[r2SCAN+rVV10] Bi2O2Te(103)/TiNiSn(110) junction: ideal work of separation = 1.94 J/m², shortest interatomic distance across the interface = 1.82 Å, interfacial dipole = -0.19 eV
[r2SCAN+rVV10] Gd3NbO7(010)/HfO2(010) (Pbca) junction: ideal work of separation = 1.85 J/m², shortest interatomic distance across the interface = 1.99 Å, interfacial dipole = 0.46 eV